Computed values

the Boltzmann equation for a metal (on r²SCAN's electron-phonon coupling, with PBEsol's spin-orbit correction) gives PtSbTe (space group P3m1, trigonal) (spin-orbit: if heavy) a phonon-limited electrical resistivity at 300 K (r2SCAN, including any spin-orbit correction) of 21.98 μΩ-cm, an electrical resistivity due to phonon scattering at 300 K along the least resistive direction of 18.79 μΩ-cm, a resistivity anisotropy ρ_max/ρ_min of 1.77, an electron λ_mfp (300 K, r2SCAN, any SOC correction applied) of 7.3 nm, a Drude momentum relaxation time of electrons at 300 K in r2SCAN, with any spin-orbit coupling correction included of 7.4 fs and a 300 K resistivity of 8-nm-wide square nanowires from r2SCAN, corrected for spin-orbit interaction where applicable of 33.9 μΩ-cm.